Crystal, Symmetry, Method, Remark, Result
trigonal VSnS₄, P3m1, MACE-MPA-0+D3(BJ) (machine-learned potential), -, unit cell volume (6 atoms) 118.0 Å³; volume per atom 19.67 Å³
hexagonal silver chloride, P6₃/mmc, PBE, -, unit cell volume 106.0 Å³; number of atoms in the cell 4
monoclinic ThONH, P2₁/m, r2SCAN, -, unit cell volume (Z = 2) 101.9 Å³
tetragonal Ba₂AsH, P4/nmm, r2SCAN, -, unit cell volume (8 atoms) 230.4 Å³
Na2ZnGeTe4, I-4, r2SCAN, -, unit cell volume 538.2 Å³; number of atoms in the cell 16
orthorhombic MnPt₃Cu, Cmcm, r2SCAN, not the ground state, unit cell volume 286.8 Å³; number of formula units Z 4; volume per atom 14.34 Å³
cubic boron arsenide, F-43m, r2SCAN, -, unit cell volume 109.7 Å³; number of atoms in the cell 8; volume per atom 13.71 Å³
KIr2Si2, I4/mmm, r2SCAN, -, unit cell volume (10 atoms) 185.2 Å³; volume per atom 18.52 Å³
rhombohedral ZnPtP₂, R3m, PET-OMat-S (machine-learned potential), -, unit cell volume (hexagonal axes) 236.8 Å³; number of atoms in the cell 12
trigonal Cd₅HgTe₆, P3m1, PET-OMat-S (machine-learned potential), -, unit cell volume 437.7 Å³; number of formula units Z 1
orthorhombic silver sulfate, -, r2SCAN, -, unit cell volume 766.1 Å³; number of formula units Z 8
tetragonal Ta₄GaSi, I422, r2SCAN, -, unit cell volume 196.7 Å³; number of atoms in the cell 12
triclinic Zn₂Cd₂SeS₃, P1, r2SCAN, -, unit cell volume 178.8 Å³; number of formula units Z 1; volume per atom 22.35 Å³
orthorhombic CrNO₄, Cmcm, r2SCAN, -, unit cell volume (24 atoms) 326.8 Å³; volume per atom 13.62 Å³
hexagonal Pb₄C₃Ge, P6₃mc, rev-vdW-DF2, -, unit cell volume (16 atoms) 351.2 Å³; volume per atom 21.95 Å³
tetragonal LiBaP, P4/nmm, r²SCAN+rVV10, -, unit cell volume 146.0 Å³; number of atoms in the cell 6